HfTiB2 (P4/mmm) by LDA -> unit cell volume 49.37 Å³, number of atoms in the cell 4
α-Zn₂V₂O₇ by r2SCAN+D4 -> unit cell volume (44 atoms) 569.4 Å³